DFT results

CsCr3S5 (space group C2/m)
functional: r²SCAN
EFG Vzz (Cs): -12.1 ×10²¹ V/m²
Cs quadrupolar asymmetry parameter ηQ: 0.47
abs(CQ) for Cs: 1.01 MHz
highest nuclear quadrupole resonance frequency of cesium: 0.211 MHz

Ca2PbUS6 (space group R3)
functional: r²SCAN+rVV10
EFG Vzz (Pb): 4.29 ×10²¹ V/m²
Pb quadrupolar asymmetry parameter ηQ: 0.00

K3Mg2NiF9 (space group P-3m1)
functional: r²SCAN+U
EFG Vzz (Mg): 0.016 ×10²¹ V/m²
Mg quadrupolar asymmetry parameter ηQ: 0.05
abs(CQ) for Mg: 0.075 MHz
highest nuclear quadrupole resonance frequency of magnesium: 0.022 MHz
EFG Vzz (Ni): 0.00 ×10²¹ V/m²

CaLaON (space group Pbcm)
functional: r²SCAN
EFG Vzz (N): -2.04 ×10²¹ V/m²
N quadrupolar asymmetry parameter ηQ: 0.33
abs(CQ) for N: 1.01 MHz
highest nuclear quadrupole resonance frequency of nitrogen: 0.837 MHz

Rb4Y3PaSe8 (space group R-3m)
functional: r²SCAN+rVV10
EFG Vzz (Y): 1.26 ×10²¹ V/m²
Y quadrupolar asymmetry parameter ηQ: 0.50

Ac2CuPdO6 (space group P21/c)
functional: r²SCAN+U
EFG Vzz (Cu): -19.9 ×10²¹ V/m²
Cu quadrupolar asymmetry parameter ηQ: 0.06
abs(CQ) for Cu: 106 MHz
highest nuclear quadrupole resonance frequency of copper: 52.9 MHz
EFG Vzz (Ac): 17.6 ×10²¹ V/m²
Ac quadrupolar asymmetry parameter ηQ: 0.99

BaY2F8 (space group P4/mmm)
functional: r²SCAN
EFG Vzz (F): -3.45 ×10²¹ V/m²
F quadrupolar asymmetry parameter ηQ: 0.72

GaHf4S8 (space group R-3m)
functional: r²SCAN
EFG Vzz (Ga): -1.11 ×10²¹ V/m²
Ga quadrupolar asymmetry parameter ηQ: 0.00
abs(CQ) for Ga: 4.59 MHz
highest nuclear quadrupole resonance frequency of gallium: 2.29 MHz

Sc2MnFeGe2C (space group Cm)
functional: r²SCAN
EFG Vzz (Mn): -5.23 ×10²¹ V/m²
Mn quadrupolar asymmetry parameter ηQ: 0.28
abs(CQ) for Mn: 41.8 MHz
highest nuclear quadrupole resonance frequency of manganese: 12.3 MHz
EFG Vzz (Fe): -5.99 ×10²¹ V/m²
Fe quadrupolar asymmetry parameter ηQ: 0.25

ErAuAl (space group Pnma)
functional: r²SCAN
EFG Vzz (Al): 1.82 ×10²¹ V/m²
Al quadrupolar asymmetry parameter ηQ: 0.20
abs(CQ) for Al: 6.46 MHz
highest nuclear quadrupole resonance frequency of aluminum: 1.92 MHz

TlAuBr6 (space group P-1)
functional: r²SCAN+rVV10
EFG Vzz (Tl): -59.2 ×10²¹ V/m²

PdRhTeO6 (space group P-31c)
functional: r²SCAN
EFG Vzz (Rh): -5.35 ×10²¹ V/m²
Rh quadrupolar asymmetry parameter ηQ: 0.29
EFG Vzz (Te): 6.14 ×10²¹ V/m²
Te quadrupolar asymmetry parameter ηQ: 0.72
EFG Vzz (O): -14.6 ×10²¹ V/m²
O quadrupolar asymmetry parameter ηQ: 0.42

Fe3Pd6Al (space group P21/m)
functional: r²SCAN
EFG Vzz (Al): 1.01 ×10²¹ V/m²
Al quadrupolar asymmetry parameter ηQ: 0.63
abs(CQ) for Al: 3.59 MHz
highest nuclear quadrupole resonance frequency of aluminum: 1.01 MHz

Ca3YSc3Te8 (space group R-3m)
functional: r²SCAN+rVV10
EFG Vzz (Sc): -0.63 ×10²¹ V/m²
Sc quadrupolar asymmetry parameter ηQ: 0.23
abs(CQ) for Sc: 3.37 MHz
highest nuclear quadrupole resonance frequency of scandium: 0.719 MHz

K2VBr4 (space group Cmmm)
functional: r²SCAN+U+rVV10
EFG Vzz (K): -2.03 ×10²¹ V/m²
K quadrupolar asymmetry parameter ηQ: 0.03
abs(CQ) for K: 2.96 MHz
highest nuclear quadrupole resonance frequency of potassium: 1.48 MHz
EFG Vzz (V): -1.15 ×10²¹ V/m²
V quadrupolar asymmetry parameter ηQ: 0.56

NbVO4 (space group C2)
functional: r²SCAN+U
EFG Vzz (Nb): -4.92 ×10²¹ V/m²
Nb quadrupolar asymmetry parameter ηQ: 0.18
abs(CQ) for Nb: 38.1 MHz
highest nuclear quadrupole resonance frequency of niobium: 6.33 MHz
EFG Vzz (V): -5.89 ×10²¹ V/m²
V quadrupolar asymmetry parameter ηQ: 0.61

Ba8Ag2As (space group Cm)
functional: r²SCAN
EFG Vzz (Ag): -6.21 ×10²¹ V/m²
Ag quadrupolar asymmetry parameter ηQ: 0.25
EFG Vzz (As): 5.15 ×10²¹ V/m²
As quadrupolar asymmetry parameter ηQ: 0.31
abs(CQ) for As: 38.7 MHz
highest nuclear quadrupole resonance frequency of arsenic: 19.7 MHz

LaNi3Zn2 (space group P6/mmm)
functional: r²SCAN
EFG Vzz (La): 9.85 ×10²¹ V/m²
La quadrupolar asymmetry parameter ηQ: 0.00
abs(CQ) for La: 49.1 MHz
highest nuclear quadrupole resonance frequency of lanthanum: 10.5 MHz
EFG Vzz (Ni): -2.68 ×10²¹ V/m²
Ni quadrupolar asymmetry parameter ηQ: 0.55

RbAgZnTe2 (space group Cmme)
functional: r²SCAN+rVV10
EFG Vzz (Zn): -1.26 ×10²¹ V/m²
Zn quadrupolar asymmetry parameter ηQ: 0.04
abs(CQ) for Zn: 3.71 MHz
highest nuclear quadrupole resonance frequency of zinc: 1.11 MHz
EFG Vzz (Te): 12.8 ×10²¹ V/m²
Te quadrupolar asymmetry parameter ηQ: 0.39

Mn2AuC (space group R-3m)
functional: r²SCAN
EFG Vzz (Mn): 0.14 ×10²¹ V/m²
Mn quadrupolar asymmetry parameter ηQ: 0.00
abs(CQ) for Mn: 1.11 MHz
highest nuclear quadrupole resonance frequency of manganese: 0.332 MHz
C quadrupolar asymmetry parameter ηQ: 0.00

Ca2Au2InAl3 (space group Cm)
functional: r²SCAN
EFG Vzz (In): -4.65 ×10²¹ V/m²
In quadrupolar asymmetry parameter ηQ: 0.60
abs(CQ) for In: 86.7 MHz
highest nuclear quadrupole resonance frequency of indium: 14.0 MHz

Ca4Ag2O (space group I4/mmm)
functional: r²SCAN
EFG Vzz (Ag): 4.04 ×10²¹ V/m²
Ag quadrupolar asymmetry parameter ηQ: 0.00
EFG Vzz (O): 3.46 ×10²¹ V/m²
O quadrupolar asymmetry parameter ηQ: 0.00
abs(CQ) for O: 2.14 MHz
highest nuclear quadrupole resonance frequency of oxygen: 0.642 MHz

Ag4NiF6 (space group P4/mnc)
functional: r²SCAN+U
EFG Vzz (Ag): -4.66 ×10²¹ V/m²
Ag quadrupolar asymmetry parameter ηQ: 0.56
EFG Vzz (Ni): -2.47 ×10²¹ V/m²
Ni quadrupolar asymmetry parameter ηQ: 0.00
abs(CQ) for Ni: 9.68 MHz
highest nuclear quadrupole resonance frequency of nickel: 4.84 MHz

LaPS4 (space group I41/acd)
functional: r²SCAN+rVV10
EFG Vzz (P): -0.20 ×10²¹ V/m²
P quadrupolar asymmetry parameter ηQ: 0.67